1. Hf₂AgCuK₂S₆ (space group Amm2, orthorhombic): r2SCAN meta-GGA unit cell volume (24 atoms) 528.1 Å³
2. Mg₆BeTe₇ (space group R3, rhombohedral): r²SCAN-L unit cell volume (hexagonal axes) 1322 Å³, number of formula units Z 3
3. HgCdMg₃SeTe₄ (space group P1, triclinic): PBEsol+D3 unit cell volume 316.9 Å³, number of atoms in the cell 10
4. Sn4As3 (space group R-3m): vdW-DF-cx unit cell volume (hexagonal axes) 522.3 Å³, number of formula units Z 3
5. spinel Sc₂CdS₄: r²SCANh unit cell volume (56 atoms) 1249 Å³
6. ceria (CeO2) (space group Fm-3m): r2SCAN meta-GGA unit cell volume (Z = 4) 161.4 Å³
7. Si₂H₅Cl₃ (space group P1, triclinic): r²SCAN+D4 unit cell volume 187.0 Å³, number of formula units Z 1
8. Co₃IrGeSi₃ (space group R3, rhombohedral): PW91 unit cell volume (hexagonal axes) 289.5 Å³, number of formula units Z 3, volume per atom 12.06 Å³
9. ZnTi₃O (space group Pm3̄m, cubic): r2SCAN meta-GGA unit cell volume 68.35 Å³, number of formula units Z 1, volume per atom 13.67 Å³
10. CoTa (space group Pm3̄m, cubic): HSEsol (remark: not the ground state) unit cell volume 28.64 Å³, number of atoms in the cell 2
11. Sc₂CoSrS₆ (space group Cm, monoclinic): r2SCAN meta-GGA unit cell volume (Z = 16) 3141 Å³
12. AgBiS2 (space group R-3m): PET-OMat-S (machine-learned potential) unit cell volume (hexagonal axes, 12 atoms) 270.8 Å³
13. HB₃O₅ (space group Cmc2₁, orthorhombic): GGA-PBE unit cell volume 260.3 Å³, number of formula units Z 4
14. PbSr₂O₄ (space group P2₁/m, monoclinic): r2SCAN meta-GGA unit cell volume (14 atoms) 262.4 Å³
15. ordered AlTe₀.₅S₀.₅ (space group R3m, rhombohedral): DFT-LDA unit cell volume (hexagonal axes) 246.0 Å³, number of atoms in the cell 12, volume per atom 20.50 Å³
16. Al₂CuLi₃O₄F₂ (space group R3̄m, rhombohedral): r2SCAN meta-GGA unit cell volume (hexagonal axes) 309.2 Å³, number of formula units Z 3
17. CoMnMg₆O₈ (space group P4/mmm, tetragonal): PBE+U unit cell volume (Z = 1) 158.1 Å³, volume per atom 9.880 Å³
18. Sb₂AsTe (space group C2/m, monoclinic): HISS unit cell volume 867.8 Å³, number of atoms in the cell 32, volume per atom 27.12 Å³
19. Nb₄TaN₅ (space group Amm2, orthorhombic): AM05 unit cell volume 215.1 Å³, number of formula units Z 2
20. AlFe₅Zr₄ (space group P4/mmm, tetragonal): r2SCAN meta-GGA unit cell volume (10 atoms) 156.5 Å³
21. ZnCdIn4Se8 (space group C2): GGA-PBEsol unit cell volume 765.9 Å³, number of formula units Z 2, volume per atom 27.36 Å³
22. Ti₂BaTeO₈ (space group C2/m, monoclinic): r2SCAN meta-GGA unit cell volume (Z = 2) 384.5 Å³
23. BiAcLi (space group P4/nmm, tetragonal): r²SCAN+rVV10 unit cell volume 177.7 Å³, number of formula units Z 2
24. MoHf₂C₃ (space group C2/m, monoclinic): BEEF-vdW unit cell volume (12 atoms) 140.9 Å³